Computed values

According to PBEsol, ScBiO$_3$ [Cc] (at 10 GPa) has a calculated smallest direct gap of 2.490 eV.
At the r²SCAN level, NiRu$_2$Pt [Pmma] shows a nearest neighbours (Ru–Ru) of 2.59 Å and a nearest neighbours (Ni–Pt) of 2.65 Å.
At the r²SCAN+rVV10 shifted to the HSE06 gap level, C17H15CdNO6 [C2/c] shows an onset of direct absorption at 1 per μm of 4.31 eV, a calculated onset above band gap of 0.04 eV, an onset of direct absorption at 10 per μm of 4.42 eV, a direct absorption at 589 nm of 0.00 per μm and an efficiency of an ideal solar cell 0.5 μm thick by direct absorption of 0.0 %.
According to r²SCAN, Sr$_2$GaZrS$_5$ [Cmc2$_1$] has a mean Bader charge (Sr) of 1.54 e, a mean Bader charge (Ga) of 1.24 e, a mean Bader charge (Zr) of 1.96 e and a mean Bader charge (S) of -1.26 e.